Calculated properties

indium zinc fluoride InZnF3 (Pm-3m) by PET-MAD-S 1.6 (machine-learned potential) => lowest zone-center optical phonon frequency (negative if imaginary) 36.71 cm^-1
Nb-Ru compound Nb3Ru (Fm-3m), at 5 GPa by r2SCAN => lowest zone-center optical phonon frequency (negative if imaginary) 203.1 cm^-1